Computed values

Task: estimate the derived from AMSET without the carriers' screening of phonons (r2SCAN's bands fitted to HSE06's, with spin-orbit coupling), and from the phonons' Boltzmann equation (r2SCAN) result for Ba<sub>3</sub>IrC<sub>3</sub>N<sub>3</sub> in P6<sub>3</sub>/m.
Answer: figure of merit zT at 600 K and optimal hole doping, with κ<sub>l</sub> scaled from its 300 K value 0.232

Q: What does derived from AMSET without the carriers' screening of phonons (r2SCAN's bands fitted to HSE06's, with spin-orbit coupling), and from the phonons' Boltzmann equation (r2SCAN+rVV10) give for ordered CdTe<sub>0.5</sub>Se<sub>0.5</sub> in P-4m2?
A: The figure of merit zT at 600 K and optimal hole doping, with κ<sub>l</sub> scaled from its 300 K value is 0.297.